crystal & symmetry & functional & result \\
\hline
LuYO3 & P3m1 & AM05 & unit-cell volume 63.75 Å³; number of atoms in the cell 5 \\
cubic CaCs$_2$H$_6$Sr & Fm$\bar{3}$m, #225 & r2SCAN meta-GGA & unit-cell volume 845.2 Å³; number of formula units Z 4; volume per atom 21.13 Å³ \\
monoclinic InLi$_5$Se$_4$ & P2$_1$/m, #11 & r2SCAN meta-GGA & unit-cell volume 410.8 Å³; number of formula units Z 2 \\
monoclinic As$_2$Se$_2$Te & C2/m, #12 & r²SCAN+rVV10 & unit-cell volume (20 atoms) 522.6 Å³ \\
Ag2PbSe2S & Cmc21 & r²SCAN+rVV10 & unit-cell volume 651.6 Å³; number of formula units Z 4 \\
tetragonal N$_2$V$_2$Zr & P$\bar{4}$2$_1$m, #113 & DFT (PBE) & unit-cell volume 226.8 Å³; number of atoms in the cell 20 \\
Zr2MoC2 & P-6m2 & BEEF-vdW & unit-cell volume (Z = 2) 145.5 Å³ \\
monoclinic GaInP$_2$ & C2/m, #12 & DFT-LDA & unit-cell volume 355.6 Å³; number of atoms in the cell 16 \\